compound & space group & method & result \\
\hline
La3LuZr4O14 & R-3m & SevenNet-l3i5 (machine-learned potential) & cell volume (hexagonal axes, 66 atoms) 943.2 Å³ \\
GeSc2Te4 & R3m & r²SCAN+rVV10 & cell volume (hexagonal axes) 617.5 Å³; number of formula units Z 3 \\
PbHfO$_{3}$ & R3m, rhombohedral & LDA & cell volume (hexagonal axes, 15 atoms) 207.7 Å³ \\
ScB$_{2}$C & Pbam, orthorhombic & r²SCAN & cell volume 148.8 Å³; number of atoms in the cell 16; volume per atom 9.300 Å³ \\
SrCl$_{3}$ & R$\bar{3}$m, rhombohedral & PBE & cell volume (hexagonal axes) 300.6 Å³; number of atoms in the cell 12 \\
ZrZnBi$_{2}$ & Cmc2$_{1}$, orthorhombic & r²SCAN+rVV10 & cell volume (Z = 40) 3816 Å³ \\
Zr$_{2}$VMo$_{2}$Ir & Cmcm, orthorhombic & r²SCAN & cell volume (24 atoms) 415.8 Å³; volume per atom 17.33 Å³ \\
Nb$_{2}$WAl & Fm$\bar{3}$m, cubic & HSE06 & cell volume (Z = 4) 267.6 Å³ \\
Ca$_{3}$AgAu$_{6}$Ge$_{4}$ & Imm2, orthorhombic & r²SCAN & cell volume 560.6 Å³; number of atoms in the cell 28 \\
Sc$_{2}$GaAlO$_{6}$ & Cm, monoclinic & PBEsol & cell volume 219.2 Å³; number of formula units Z 2 \\
PbTe$_{3}$ & P2$_{1}$/m, monoclinic & optB86b-vdW & cell volume 281.0 Å³; number of formula units Z 2 \\
BiRhSbO$_{6}$ & P$\bar{3}$1c, trigonal & r²SCAN & cell volume (18 atoms) 235.1 Å³ \\
antiperovskite La3InN & Pm-3m & PBEsol & cell volume 129.9 Å³; number of atoms in the cell 5 \\
In$_{2}$SeCl$_{4}$ & I4/mmm, tetragonal & r²SCAN & cell volume 434.7 Å³; number of formula units Z 2 \\
CrB-type ZrNi & - & PBE & cell volume 134.4 Å³; number of formula units Z 4; volume per atom 16.79 Å³ \\
CsSbS2 & R-3m & LDA & cell volume (hexagonal axes, 12 atoms) 328.9 Å³ \\
BaGaGe & P6$_{3}$/mmc, hexagonal & r²SCAN+rVV10 & cell volume (12 atoms) 329.0 Å³ \\
CuGePS & Pca2$_{1}$, orthorhombic & r²SCANh & cell volume (16 atoms) 299.0 Å³; volume per atom 18.69 Å³ \\
PbF$_{2}$ & Fm$\bar{3}$m, cubic & PBEsol & cell volume 204.5 Å³; number of formula units Z 4; volume per atom 17.04 Å³ \\
In$_{2}$Ga$_{5}$P$_{7}$ & R3m, rhombohedral & PBEsol & cell volume (hexagonal axes, 42 atoms) 905.3 Å³ \\
LaCu$_{6}$Au$_{6}$ & Immm, orthorhombic & r²SCAN & cell volume (26 atoms) 417.0 Å³ \\
NiPdGe & P4/nmm, tetragonal & r²SCAN & cell volume 81.05 Å³; number of formula units Z 2 \\
TaNbMn & Imma & PBEsol & cell volume (12 atoms) 186.0 Å³; volume per atom 15.50 Å³ \\
CaSn$_{2}$F$_{9}$ & P1, triclinic & r²SCAN & cell volume 405.4 Å³; number of atoms in the cell 24 \\